DFT results

VW3(PO4)6 (P1) was studied in r2SCAN+U, where its spin splitting between the valence band edges equals 2.04 eV and its spin splitting between the conduction band edges equals 0.54 eV.
NaY3SiS7 (P63) was studied in DFT-r2SCAN, where its EFG tensor eigenvalue Vzz for Na equals 0.42 ×10²¹ V/m², its asymmetry parameter of the electric field gradient at Na equals 0.00, its abs(CQ) for Na equals 1.06 MHz, its position of the highest-frequency peak in the sodium NQR spectrum equals 0.531 MHz, its EFG tensor eigenvalue Vzz for Y equals -5.65 ×10²¹ V/m² and its asymmetry parameter of the electric field gradient at Y equals 0.49.